At the HSE06 hybrid DFT level, tungsten at the hafnium position complexed with silicon at the hafnium position ($\mathrm{W_{Hf}}$–$\mathrm{Si_{Hf}}$) in HfZrO$_{4}$ (hafnium zirconate) (Pc, monoclinic) (compositionally ordered alloy) (remark: some electrons of Si_Hf–W_Hf(-3) may be the host's own) shows a metastable transition level ε(2-/3-) measured from the VBM of 4.98 eV, a metastable transition level ε(2-/3-) measured down from the CBM of 0.60 eV, a metastable transition level ε(3-/4-) measured from the VBM of 5.35 eV and a metastable transition level ε(3-/4-) measured down from the CBM of 0.24 eV.

According to HSE06 hybrid DFT, a missing tellurium atom complexed with phosphorus at the tellurium position ($\mathrm{V_{Te}}$–$\mathrm{P_{Te}}$) in ZnTe (zinc telluride) (remark: P_Te–v_Te can rearrange into a lower defect) has a metastable transition level ε(+/0) measured from the VBM of 1.80 eV and a metastable donor ionization energy (+/0) of 0.43 eV.

According to HSE06 hybrid DFT, sulfur at the oxygen position complexed with sodium at the zinc position ($\mathrm{S_{O}}$–$\mathrm{Na_{Zn}}$) in ZnO (zinc monoxide) has a metastable transition level ε(+/0) measured from the VBM of 1.18 eV, a metastable donor ionization energy (+/0) of 1.35 eV, a metastable acceptor ionization energy (0/-) of 0.67 eV and a metastable transition level ε(0/-) measured down from the CBM of 1.86 eV.

At the r2SCAN meta-GGA level, Al on La's site next to a vacancy of La in hexagonal La2O3 (P-3m1) (remark: the host may rearrange around Al_La–v_La(-1); Al_La–v_La can rearrange into a lower defect) shows a metastable transition level ε(-/2-) measured from the VBM of 0.96 eV.

At the HSE06 hybrid DFT level, W on Hf's site in HfO2 (Pca21) (remark: some electrons of W_Hf(-6) may be the host's own; W_Hf(-6) may not be converged; the host may rearrange around W_Hf(-6)) shows a metastable transition level ε(5-/6-) measured from the VBM of 5.78 eV and a metastable transition level ε(5-/6-) measured down from the CBM of 0.31 eV.

At the HSE06 hybrid DFT level, antisite gallium on the antimony sublattice complexed with beryllium at the gallium position ($\mathrm{Ga_{Sb}}$–$\mathrm{Be_{Ga}}$) in GaSb (gallium(III) antimonide) shows a metastable transition level ε(-/2-) measured from the VBM of 0.68 eV, a metastable transition level ε(-/2-) measured down from the CBM of 0.08 eV, a metastable transition level ε(2-/3-) measured from the VBM of 0.67 eV and a metastable transition level ε(2-/3-) measured down from the CBM of 0.08 eV.

At the HSE06 hybrid DFT level, nitrogen at the oxygen position ($\mathrm{N_{O}}$) in tetragonal HfSiO$_{4}$ (hafnium(IV) silicate) (I4$_{1}$/amd, tetragonal) shows a metastable transition level ε(4+/3+) measured from the VBM of 1.27 eV, a metastable transition level ε(4+/3+) measured down from the CBM of 5.97 eV, a metastable transition level ε(3+/2+) measured from the VBM of 0.61 eV and a metastable transition level ε(3+/2+) measured down from the CBM of 6.63 eV.

According to HSE06 hybrid DFT, interstitial fluorine complexed with silicon at the zirconium position ($\mathrm{F_{i}}$–$\mathrm{Si_{Zr}}$) in monoclinic zirconium(IV) oxide (P2$_{1}$/c, monoclinic) (remark: some electrons of Si_Zr–F_i(-3) may be the host's own; Si_Zr–F_i can rearrange into a lower defect) has a metastable transition level ε(2-/3-) measured from the VBM of 4.88 eV and a metastable transition level ε(2-/3-) measured down from the CBM of 0.32 eV.